Computed values

We ran DFT (r2SCAN) on cubic Na₂O (Fm3̄m, cubic) and found that its mean phonon frequency (Na) is 211 cm-1 and its mean phonon frequency (O) is 307 cm-1.